We ran a learned potential (on structures that it relaxed and DFT didn't) on O3-NaScO₂ (ion: Na, by: vacancy, directions: 1) and found that its Na vacancy migration barrier along the lowest-energy path (machine-learning potential) is 0.88 eV.